DFT results

DFT (r2SCAN) run on NiPdIn2 (P4/mmm) finished: shear modulus = 40.5 GPa, Young's modulus = 110 GPa, Poisson's ratio (μ) = 0.36, ρ = 10.1 g cm⁻³, bulk modulus = 136 GPa, universal anisotropy index A^U = 1.7
DFT (r2SCAN) run on WRhPt4 (Pmmm) finished: shear modulus = 125 GPa, Young's modulus = 326 GPa, Poisson's ratio (μ) = 0.31, ρ = 19.6 g cm⁻³, bulk modulus = 286 GPa, universal anisotropy index A^U = 0.37
r2SCAN+rVV10 run on Mn2CrTe6 (P-31m) finished: shear modulus = 13.9 GPa, Young's modulus = 36.8 GPa, Poisson's ratio (μ) = 0.33, ρ = 6.48 g cm⁻³, bulk modulus = 33.5 GPa, universal anisotropy index A^U = 2.5
DFT (r2SCAN) run on Ca3RuO6 (P2_1/c) finished: shear modulus = 57.5 GPa, Young's modulus = 150 GPa, Poisson's ratio (μ) = 0.31, ρ = 4.17 g cm⁻³, bulk modulus = 129 GPa, universal anisotropy index A^U = 0.37
DFT (r2SCAN) run on Hf3Zr2P2 (C2/m) finished: shear modulus = 46.7 GPa, Young's modulus = 125 GPa, Poisson's ratio (μ) = 0.33, ρ = 9.64 g cm⁻³, bulk modulus = 114 GPa, universal anisotropy index A^U = 4.6
DFT (r2SCAN) run on Pd5GeP (P4/mmm) finished: shear modulus = 46.8 GPa, Young's modulus = 129 GPa, Poisson's ratio (μ) = 0.38, ρ = 10.1 g cm⁻³, bulk modulus = 175 GPa, universal anisotropy index A^U = 0.49
DFT (r2SCAN) run on Hf4RhIr3 (I4/mmm) finished: shear modulus = 37.8 GPa, Young's modulus = 106 GPa, Poisson's ratio (μ) = 0.41, ρ = 16.5 g cm⁻³, bulk modulus = 189 GPa, universal anisotropy index A^U = 1.8
DFT (r2SCAN) run on Hf3RuAl3Ge2 (P-62m) finished: shear modulus = 70.9 GPa, Young's modulus = 183 GPa, Poisson's ratio (μ) = 0.29, ρ = 9.41 g cm⁻³, bulk modulus = 143 GPa, universal anisotropy index A^U = 0.34
r2SCAN+rVV10 run on Ga4BiAs3 (P-43m) finished: shear modulus = 39 GPa, Young's modulus = 98 GPa
r2SCAN+U+rVV10 run on VCl3·6H2O (P2_1/c) finished: shear modulus = 8.7 GPa, Young's modulus = 23.0 GPa, Poisson's ratio (μ) = 0.32, ρ = 1.92 g cm⁻³, bulk modulus = 21.2 GPa, universal anisotropy index A^U = 0.58
DFT (r2SCAN) run on IrPtZn6 (Pmm2) finished: shear modulus = 48.7 GPa, Young's modulus = 131 GPa, Poisson's ratio (μ) = 0.35, ρ = 11.7 g cm⁻³, bulk modulus = 144 GPa, universal anisotropy index A^U = 0.43
DFT (PBEsol) run on MgW6O12 (R3) finished: shear modulus = 66 GPa, Young's modulus = 168 GPa
DFT (r2SCAN) run on NiPdZn6 (P4/mmm) finished: shear modulus = 41.5 GPa, Young's modulus = 113 GPa, Poisson's ratio (μ) = 0.36, ρ = 8.75 g cm⁻³, bulk modulus = 133 GPa, universal anisotropy index A^U = 3.0
DFT (r2SCAN) run on ordered Ta0.5Nb0.5C (R-3m) finished: shear modulus = 224 GPa, Young's modulus = 546 GPa
r2SCAN+rVV10 run on Sb2OTe2 (C2/m) finished: shear modulus = 16.5 GPa, Young's modulus = 41.1 GPa, Poisson's ratio (μ) = 0.25, ρ = 6.17 g cm⁻³, bulk modulus = 24.7 GPa, universal anisotropy index A^U = 3.2
r2SCAN+rVV10 run on HgInAsSe (P-4m2) finished: shear modulus = 18 GPa, Young's modulus = 48 GPa
r2SCAN+U run on RbCu5V3O13 (P-1) finished: shear modulus = 36 GPa, Young's modulus = 95 GPa
DFT (r2SCAN) run on ThCu4Hg (F-43m) finished: shear modulus = 46 GPa, Young's modulus = 124 GPa
DFT (r2SCAN) run on SrCaAgInAs2H2 (Pmna) finished: shear modulus = 27 GPa, Young's modulus = 68 GPa
DFT (r2SCAN) run on Sr7Re4O19 (C2/m) finished: shear modulus = 60.1 GPa, Young's modulus = 154 GPa, Poisson's ratio (μ) = 0.28, ρ = 7.05 g cm⁻³, bulk modulus = 116 GPa, universal anisotropy index A^U = 0.23
DFT (r2SCAN) run on CrRhPdPt (P4mm) finished: shear modulus = 103 GPa, Young's modulus = 266 GPa, Poisson's ratio (μ) = 0.29, ρ = 13.3 g cm⁻³, bulk modulus = 212 GPa, universal anisotropy index A^U = 0.54
DFT (r2SCAN) run on Ca2MgRh4P3 (P-4m2) finished: shear modulus = 55.6 GPa, Young's modulus = 147 GPa, Poisson's ratio (μ) = 0.32, ρ = 6.16 g cm⁻³, bulk modulus = 136 GPa, universal anisotropy index A^U = 0.19
DFT (r2SCAN) run on La2Ru2Ga2C (C2/m) finished: shear modulus = 39.1 GPa, Young's modulus = 101 GPa, Poisson's ratio (μ) = 0.29, ρ = 7.49 g cm⁻³, bulk modulus = 74.2 GPa, universal anisotropy index A^U = 0.98
DFT (r2SCAN) run on La2Ni4GaGe3 (P-4m2) finished: shear modulus = 43.2 GPa, Young's modulus = 116 GPa, Poisson's ratio (μ) = 0.34, ρ = 7.77 g cm⁻³, bulk modulus = 119 GPa, universal anisotropy index A^U = 0.69
DFT (r2SCAN) run on Ti3MoGa2 (Cmmm) finished: shear modulus = 73 GPa, Young's modulus = 188 GPa
r2SCAN+rVV10 run on In3SbSe6 (C2/m) finished: shear modulus = 8 GPa, Young's modulus = 22 GPa
DFT (PBEsol) run on TiTa3N4 (P-6m2) finished: shear modulus = 223 GPa, Young's modulus = 546 GPa
DFT (r2SCAN) run on zinc hexafluorostannate (ZnSnF6) (R-3) finished: shear modulus = 27.6 GPa, Young's modulus = 61.2 GPa, Poisson's ratio (μ) = 0.11, ρ = 4.66 g cm⁻³, bulk modulus = 21.2 GPa, universal anisotropy index A^U = 3.2
r2SCAN+U+rVV10 run on Ti(OH)4 (Fdd2) finished: shear modulus = 51 GPa, Young's modulus = 124 GPa
r2SCAN+U run on NiSn(PO4)2 (P2_1/m) finished: shear modulus = 51.9 GPa, Young's modulus = 121 GPa, Poisson's ratio (μ) = 0.16, ρ = 4.38 g cm⁻³, bulk modulus = 59.6 GPa, universal anisotropy index A^U = 0.16
DFT (r2SCAN) run on Hf4PdAg (P4/mmm) finished: shear modulus = 50.6 GPa, Young's modulus = 134 GPa, Poisson's ratio (μ) = 0.33, ρ = 12.9 g cm⁻³, bulk modulus = 131 GPa, universal anisotropy index A^U = 2.2
DFT (r2SCAN) run on Sr3Pd2 (R-3) finished: shear modulus = 15.8 GPa, Young's modulus = 40.5 GPa, Poisson's ratio (μ) = 0.28, ρ = 5.08 g cm⁻³, bulk modulus = 30.1 GPa, universal anisotropy index A^U = 0.12